HSE06 gives monoclinic Pt2Fe2NiSi2 (space group #8) a volume of the unit cell (14 atoms) of 184.3 Å³. r2SCAN+rVV10 gives triclinic Au2IrWSe6 (space group #2) a volume of the unit cell (Z = 4) of 921.2 Å³. r2SCAN gives Sr2ZnTiS5 (space group Cmc21) a volume of the unit cell of 792.7 Å³ and a number of atoms in the cell of 36. PBEsol predicts that tetragonal YNi2Si2 (space group #139) has a volume of the unit cell of 145.6 Å³, a number of formula units Z of 2 and a volume per atom of 14.56 Å³. r2SCAN gives In3AlAs2Sb2 (space group P-4m2) a volume of the unit cell of 240.3 Å³ and a number of formula units Z of 1. MACE-MPA-0 (machine-learned potential) predicts that monoclinic PbMg5S2Se4 (space group #8) has a volume of the unit cell of 667.1 Å³ and a number of formula units Z of 2. r2SCAN predicts that tetragonal La2Al (space group #140) has a volume of the unit cell (Z = 4) of 359.3 Å³ and a volume per atom of 29.94 Å³. PBEsol gives orthorhombic Ga4AlP2N2Sb (space group #44) a volume of the unit cell (Z = 2) of 344.1 Å³. LDA gives monoclinic InGa2SbAs2 (space group #8) a volume of the unit cell (12 atoms) of 307.6 Å³. LDA predicts that beta-Li3Sb has a volume of the unit cell (Z = 4) of 262.1 Å³. PBE gives orthorhombic La2In3Sn2Pb (space group #47) a volume of the unit cell of 224.3 Å³ and a number of formula units Z of 1. PBEsol gives rhombohedral Ti2Pt2PbSi (space group #160) a volume of the unit cell (hexagonal axes) of 333.1 Å³ and a number of formula units Z of 3. r2SCAN+rVV10 predicts that K2MoCl6 (space group I4/mmm) has a volume of the unit cell (18 atoms) of 463.5 Å³. r2SCAN predicts that monoclinic La3NiAg (space group #12) has a volume of the unit cell of 553.4 Å³ and a number of atoms in the cell of 20. SCAN+rVV10 gives hexagonal TaGeSe2 (space group #187) a volume of the unit cell (Z = 1) of 86.41 Å³. PBEsol gives trigonal AgCuAl (space group #156) a volume of the unit cell of 43.61 Å³ and a number of atoms in the cell of 3. HSE12s gives rhombohedral Sc4PtAg2Ga (space group #166) a volume of the unit cell (hexagonal axes) of 461.8 Å³ and a number of formula units Z of 3. r2SCAN gives Cs2HgCl4 (space group Pnma) a volume of the unit cell (Z = 4) of 1026 Å³. PBEsol gives rock-salt RbCl (space group #225) a volume of the unit cell of 280.2 Å³, a number of formula units Z of 4 and a volume per atom of 35.02 Å³. WC predicts that HfSiGe2 (space group Amm2) has a volume of the unit cell (Z = 4) of 345.1 Å³ and a volume per atom of 21.57 Å³. r2SCAN+rVV10 gives Ba2Sr2As2Te (space group P63/mmc) a volume of the unit cell of 539.1 Å³, a number of formula units Z of 2 and a volume per atom of 38.51 Å³. r2SCAN+rVV10 gives Na2Yb2Th5 (space group P-3m1) a volume of the unit cell of 295.1 Å³ and a number of atoms in the cell of 9. r2SCAN gives monoclinic Cs2BaGeCl6 (space group #8) a volume of the unit cell (Z = 8) of 2737 Å³. PBE predicts that rock-salt PbSe (space group Fm-3m) has a volume of the unit cell (8 atoms) of 239.7 Å³. r2SCAN gives TiGeO4 (space group Cmmm) a volume of the unit cell (Z = 2) of 118.6 Å³. rev-vdW-DF2 gives rhombohedral GeSb2Se4 (space group #160) a volume of the unit cell (hexagonal axes) of 546.9 Å³, a number of formula units Z of 3 and a volume per atom of 26.04 Å³. LDA gives tetragonal SrGaN (space group #129) a volume of the unit cell of 105.4 Å³ and a number of formula units Z of 2. r2SCAN+U+rVV10 predicts that triclinic Co(AsF6)2 (space group #2) has a volume of the unit cell (15 atoms) of 176.4 Å³. LDA gives tetragonal AgAlGeSe4 (space group #82) a volume of the unit cell (Z = 2) of 334.9 Å³. r2SCAN gives orthorhombic YAgSi2 (space group #63) a volume of the unit cell (Z = 4) of 298.7 Å³. r2SCAN gives orthorhombic KPt2ScO6 (space group #63) a volume of the unit cell of 639.2 Å³, a number of formula units Z of 4 and a volume per atom of 15.98 Å³. r2SCAN+SOC predicts that hexagonal SrO (space group #194) has a volume of the unit cell (Z = 2) of 67.65 Å³.